r²SCAN predicts that La2CuSiI (space group P6_3/mmc, #194) has a ⟨γ⟩_Wulff of 0.67 J/m², a largest {hkl} Wulff area fraction of 40 %, a flatness of the crystal's equilibrium form of 1.91, an elongation of the equilibrium crystal shape of 1, a Wulff crystal sphericity of 0.89 and a nanoparticle formation energy (size 5 nm) of -0.854 eV atom⁻¹.
r²SCAN+rVV10 predicts that CsNi4CuSnS2 (space group P4/mmm, #123) has a ⟨γ⟩_Wulff of 0.82 J/m², a largest {hkl} Wulff area fraction of 35 %, a flatness of the crystal's equilibrium form of 1.84, an elongation of the equilibrium crystal shape of 1, a Wulff crystal sphericity of 0.89 and a nanoparticle formation energy (size 5 nm) of -0.387 eV atom⁻¹.
r²SCAN+rVV10 predicts that Zn3BeTe4 (space group I-42m, #121) has a ⟨γ⟩_Wulff of 0.47 J/m², a largest {hkl} Wulff area fraction of 67 %, a flatness of the crystal's equilibrium form of 1, an elongation of the equilibrium crystal shape of 1, a Wulff crystal sphericity of 0.905 and a nanoparticle formation energy (size 5 nm) of -0.407 eV atom⁻¹.
r²SCAN gives Ti2VO5 (space group Cmcm, #63) a ⟨γ⟩_Wulff of 0.95 J/m², a largest {hkl} Wulff area fraction of 47 %, a flatness of the crystal's equilibrium form of 1.1, an elongation of the equilibrium crystal shape of 1.098, a Wulff crystal sphericity of 0.86 and a nanoparticle formation energy (size 5 nm) of -2.993 eV atom⁻¹.